DFT results

At the a photovoltaic cell's simulation (drift-diffusion, with HSE06's gap and AMSET on r²SCAN's bands) level, Hg2BeTe3 in Cmc2_1, no. 36 shows a cell efficiency under the laser at 638 nm of 25.2 %, a fill factor under the laser at 638 nm of 77 %, a short-circuit current per watt under the laser at 638 nm of 507 mA/W and an open-circuit voltage under the laser at 638 nm of 0.64 V.